La2Pd6BAs (R-3m) | r2SCAN meta-GGA | ω_p 2.60 eV | √⟨v_F²⟩ 3.82 ×10⁵ m/s | ρ_0 × λ 30.7 ×10⁻¹⁶ Ω m² | plasma frequency along the direction where it is lowest 2.37 eV | maximum plasma energy ħω_p 2.99 eV | resistivity scaling figure of merit ρλ for the best axis 25.5 ×10⁻¹⁶ Ω m²
monoclinic NaBe2Zn2P3 (C2/m) | MACE-MPA-0 (machine-learned potential) | alloy formation enthalpy from the R-3m parent compounds NaBe4P3 and NaZn4P3 87.68 meV atom⁻¹
tetragonal NbNi9Si2 (P4/mmm), Ge replacing Si, 1-in-8 replacement | r2SCAN meta-GGA | density of states within about 0.4 eV of the Fermi energy 0.504 states/eV per atom
monoclinic LaNi3Zn9 (C2/m) | r2SCAN meta-GGA | ω_p 3.86 eV | √⟨v_F²⟩ 4.24 ×10⁵ m/s | ρ_0 × λ 15.0 ×10⁻¹⁶ Ω m² | plasma frequency along the direction where it is lowest 3.55 eV | maximum plasma energy ħω_p 4.13 eV | resistivity scaling figure of merit ρλ for the best axis 13.7 ×10⁻¹⁶ Ω m²